1. Nb2WRh in P4/mmm, tetragonal: r²SCAN bulk modulus 236 GPa
2. Ge4Se9 in Pca21: r²SCAN and r²SCAN+rVV10 frequency of the highest polar LO mode 329 cm⁻¹
3. SrYRu2Si2 in P4mm, tetragonal: PET-OMat-S (machine-learned potential) c44 31.85 GPa, ν_H 0.191, polycrystalline longitudinal sound velocity 4.267 km/s, polycrystalline transverse sound velocity 2.637 km/s, θ_D from elastic constants 310.6 K
4. aluminium arsenite in R-3, rhombohedral, electrons in the conduction band: r²SCAN + SOC maximum power factor divided by relaxation time at 300 K 24 ×10¹⁰ W/(m K² s), maximum power factor divided by relaxation time at 600 K 45 ×10¹⁰ W/(m K² s), maximum power factor divided by relaxation time at 900 K 60 ×10¹⁰ W/(m K² s)